Calculated properties

vdW-DF2 gives Ag4Sn2S2Te3Se (No. 1) a unit-cell volume of 398.2 Å³ and a number of formula units Z of 1. DFT-HSE06 gives BaIr2Sb2 (No. 139) a unit-cell volume of 246.2 Å³, a number of formula units Z of 2 and a volume per atom of 24.62 Å³. PET-OMat-S+D3(BJ) (machine-learned potential) predicts that Bi3Te2Se (No. 164) has a unit-cell volume (Z = 2) of 386.9 Å³ and a volume per atom of 32.24 Å³. DFT-r2SCAN gives LaYO3 (Imma) a unit-cell volume (20 atoms) of 309.5 Å³ and a volume per atom of 15.48 Å³. SOGGA predicts that Sc3VRu4 (No. 123) has a unit-cell volume of 120.5 Å³ and a number of formula units Z of 1. DFT-PBEsol predicts that TaNbP2 (No. 44) has a unit-cell volume (8 atoms) of 124.0 Å³ and a volume per atom of 15.50 Å³. DFT-PBEsol predicts that GaAlB2Sb4 (No. 38) has a unit-cell volume (16 atoms) of 367.9 Å³ and a volume per atom of 22.99 Å³. PET-OMat-S (machine-learned potential) predicts that half-Heusler MgCuSb (F-43m) has a unit-cell volume of 242.2 Å³, a number of formula units Z of 4 and a volume per atom of 20.18 Å³. DFT-PBEsol predicts that Ca2Au (No. 64) has a unit-cell volume of 392.0 Å³ and a number of atoms in the cell of 12. DFT-PBEsol gives In4N2PSb (No. 1) a unit-cell volume (8 atoms) of 174.9 Å³. WC predicts that Pb4SSe2Te (Pmm2) has a unit-cell volume of 236.8 Å³ and a number of formula units Z of 1. HSEsol gives Au2In2SnBi (No. 8) a unit-cell volume (12 atoms) of 295.4 Å³. DFT-HSE06 gives La3AuN3 (P4/mmm) a unit-cell volume of 128.0 Å³, a number of formula units Z of 1 and a volume per atom of 18.29 Å³. DFT-r2SCAN gives Ag2CdSnSeS3 (No. 8) a unit-cell volume (Z = 2) of 405.4 Å³. DFT-r2SCAN gives Rb2MgI4 (No. 11) a unit-cell volume (14 atoms) of 654.5 Å³. DFT-r2SCAN gives Er2Cu2In (P4/mbm) a unit-cell volume (10 atoms) of 202.2 Å³. DFT-r2SCAN predicts that AuTl2 (I4/mcm) has a unit-cell volume of 307.2 Å³ and a number of formula units Z of 4. DFT (LDA) gives Na2PdH6 (No. 225) a unit-cell volume (Z = 4) of 356.5 Å³. DFT-r2SCAN predicts that Si3BAs5 (C2/m) has a unit-cell volume (Z = 4) of 791.3 Å³. rMS-RPBEl gives BaPt2Cd (No. 166) a unit-cell volume (hexagonal axes) of 316.4 Å³ and a number of formula units Z of 3. DFT-PBE gives Cs2MnVCl6 (No. 225) a unit-cell volume (Z = 4) of 1063 Å³ and a volume per atom of 26.57 Å³. r²SCAN+rVV10 gives PtSn2S6 (No. 162) a unit-cell volume (9 atoms) of 199.2 Å³. DFT-r2SCAN predicts that GaB5N3As3 (No. 8) has a unit-cell volume of 294.5 Å³ and a number of formula units Z of 2. MACE-MPA-0 (machine-learned potential) gives BaPtTlSn2 (Imm2) a unit-cell volume (10 atoms) of 285.5 Å³. r²SCAN+rVV10 predicts that BeGe2P2 (No. 3) has a unit-cell volume of 1470 Å³ and a number of atoms in the cell of 80. DFT-r2SCAN gives Cs4MgC16 (No. 164) a unit-cell volume of 492.7 Å³ and a number of atoms in the cell of 21. DFT (LDA) gives Fe3Ge (No. 221) a unit-cell volume of 44.71 Å³ and a number of formula units Z of 1. DFT-PBE gives Tm4Ni13C4 (Cmmm) a unit-cell volume of 531.7 Å³ and a number of atoms in the cell of 42. BEEF-vdW predicts that KLaTi2O6 (No. 44) has a unit-cell volume (Z = 2) of 247.6 Å³. DFT-HSE06 gives MgCd7O8 (No. 156) a unit-cell volume of 250.6 Å³ and a number of formula units Z of 1. DFT (LDA) gives VHfS4 (No. 10) (remark: doubtful) a unit-cell volume (Z = 1) of 106.2 Å³. DFT-HSE06 gives YCuGe (No. 186) a unit-cell volume (6 atoms) of 114.5 Å³.